Calculations on a V_C center in 8H-SiC [#186] (2b site (1/3, 2/3, 0.22)) with DD-RSH-CAM yield a zero phonon line (hole capture at charge +1) of 1.86 eV, a relaxation energy (hole capture at charge +1) of 0.60 eV, a mean phonon energy (hole capture at charge +1) of 69 meV, a lower bound on the Huang Rhys factor (hole capture at charge +1) of 8.7, a classical barrier to nonradiative capture (hole capture at charge +1) of 0.66 eV and an emission peak if radiative (hole capture at charge +1) of 1.26 eV. Calculations on a P_N center in C18H18Br2N2 [#14] with r²SCAN+rVV10 with HSE06 band edges (remark: Its formation energy is below zero at every Fermi level, so either the crystal takes up this defect in bulk, or a competing phase that would limit it isn't listed) yield a zero phonon line (electron capture at charge +2) of 3.57 eV, a relaxation energy (electron capture at charge +2) of 0.63 eV, a mean phonon energy (electron capture at charge +2) of 57 meV, an emission peak if radiative (electron capture at charge +2) of 2.94 eV and an emission width at 300 K (electron capture at charge +2) of 0.50 eV. Calculations on Ge vacancy in Be2Ge2As3P [C2] with r²SCAN with HSE06 band edges (remark: further charges may be stable) yield a zero phonon line (electron capture at charge +1) of 1.16 eV, a relaxation energy (electron capture at charge +1) of 0.37 eV, a mean phonon energy (electron capture at charge +1) of 27 meV, a lower bound on the Huang Rhys factor (electron capture at charge +1) of 13.9, a classical barrier to nonradiative capture (electron capture at charge +1) of 0.42 eV and an emission peak if radiative (electron capture at charge +1) of 0.79 eV. With r²SCAN with HSE06 band edges, we obtain for an O_i center in m-LaVO4 a zero phonon line (hole capture at charge -2) of 2.92 eV, a relaxation energy (hole capture at charge -2) of 1.35 eV, a mean phonon energy (hole capture at charge -2) of 49 meV, a lower bound on the Huang Rhys factor (hole capture at charge -2) of 27.3, a classical barrier to nonradiative capture (hole capture at charge -2) of 0.46 eV and an emission peak if radiative (hole capture at charge -2) of 1.57 eV. Calculations on a V_Si center in α-Si3N4 (crystallographic site 6c, frac. coords. [0.08, 0.51, 0]) with HSE (remark: further charges may be stable) yield a zero phonon line (hole capture at charge -3) of 3.83 eV, a relaxation energy (hole capture at charge -3) of 2.59 eV, a mean phonon energy (hole capture at charge -3) of 31 meV, a lower bound on the Huang Rhys factor (hole capture at charge -3) of 83.4, a classical barrier to nonradiative capture (hole capture at charge -3) of 0.15 eV and an emission peak if radiative (hole capture at charge -3) of 1.24 eV. Calculations on a Ni_In center in Ag2In2SeS3 [#5] with r²SCAN+rVV10 with HSE06 band edges yield a zero phonon line (hole capture at charge -1) of 0.82 eV, a relaxation energy (hole capture at charge -1) of 0.16 eV, a mean phonon energy (hole capture at charge -1) of 21 meV, a lower bound on the Huang Rhys factor (hole capture at charge -1) of 7.4, a classical barrier to nonradiative capture (hole capture at charge -1) of 0.68 eV and an emission peak if radiative (hole capture at charge -1) of 0.66 eV. With r²SCAN with HSE06 band edges, we obtain for Si vacancy in Mg2Si2AsP3 [C2] (remark: further charges may be stable) a zero phonon line (electron capture at charge +1) of 1.11 eV, a relaxation energy (electron capture at charge +1) of 0.61 eV, a mean phonon energy (electron capture at charge +1) of 26 meV, a lower bound on the Huang Rhys factor (electron capture at charge +1) of 23.2, a classical barrier to nonradiative capture (electron capture at charge +1) of 0.10 eV and an emission peak if radiative (electron capture at charge +1) of 0.50 eV. With r²SCAN with HSE06 band edges, we obtain for a Ni_Sr center in SrSeO3 [#11] a zero phonon line (hole capture at charge -1) of 3.76 eV, a relaxation energy (hole capture at charge -1) of 1.32 eV, a mean phonon energy (hole capture at charge -1) of 38 meV, a classical barrier to nonradiative capture (hole capture at charge -1) of 1.13 eV, an emission peak if radiative (hole capture at charge -1) of 2.44 eV and an emission width at 300 K (hole capture at charge -1) of 0.67 eV.